Computed values

tetragonal Ba3 Hf1 O5 in I4/mcm, tetragonal by HSE06 -> net magnetization 0.00 μB per atom
tetragonal Co1 Cu1 Ti1 in I4mm, tetragonal, +1.6% biaxial strain parallel to (001) by PBEsol -> net magnetization 0.12 μB per atom
Ba2TiOF6 in Cc by r2SCAN -> net magnetization 0.00 μB per atom
La2Ir2Si in C2/c by r2SCAN -> net magnetization 0.00 μB per atom
orthorhombic N2 V1 Zn1 in Pna2₁, orthorhombic by r2SCAN -> net magnetization 0.25 μB per atom
Sc2Co2Cu in P4/mbm by r2SCAN -> net magnetization 0.31 μB per atom
cubic As4 Be4 Ge1 in P4̄3m, cubic by r2SCAN -> net magnetization 0.00 μB per atom
orthorhombic B3 Mn1 V1 in Cmcm, orthorhombic by r2SCAN -> net magnetization 0.00 μB per atom
hexagonal In3 Ir2 Ti3 in P6̄2m, hexagonal by r2SCAN -> net magnetization 0.00 μB per atom
Au2Ga2Sb in P-3m1 by r2SCAN -> net magnetization 0.00 μB per atom
monoclinic Ca1 Mg3 Nb5 in P2₁/m, monoclinic by r2SCAN -> net magnetization 0.00 μB per atom
orthorhombic Al6 Fe6 Nb1 in Immm, orthorhombic by r2SCAN -> net magnetization 0.94 μB per atom